Ca2Ge5La3 [C222_1, orthorhombic] was studied in r²SCAN, where its unit-cell volume (80 atoms) equals 2138 Å³.

Within r²SCAN, Ga3Mn2Rh6SnZr2 [R3m, rhombohedral] is found to have a cell volume (hexagonal axes, Z = 3) of 645.1 Å³.

Within r2SCAN+rVV10, CaMn2F6 [P42/mnm] is found to have a unit-cell volume of 247.5 Å³ and a number of atoms in the cell of 18.

Mg2CdO3 [Immm] was studied in PET-OMat-S+D3(BJ) (machine-learned potential), where its conventional cell volume equals 129.6 Å³, its number of formula units Z equals 2 and its volume per atom equals 10.80 Å³.

Na3BiO(OH)4·2H2O [P-1, triclinic] was studied in r2SCAN+rVV10, where its cell volume equals 360.6 Å³, its number of formula units Z equals 2 and its volume per atom equals 9.490 Å³.

Within OFR2, GePdTi [Pnma, orthorhombic] is found to have a volume of the conventional unit cell of 182.8 Å³ and a number of atoms in the cell of 12.

GdGe2Ni2 [I4/mmm, tetragonal] was studied in r²SCAN, where its unit cell volume equals 161.1 Å³, its number of atoms in the cell equals 10 and its volume per atom equals 16.11 Å³.

Ti4Pt4SnSi3 [P-43m] was studied in GGA-PBEsol, where its unit cell volume equals 207.5 Å³, its number of formula units Z equals 1 and its volume per atom equals 17.29 Å³.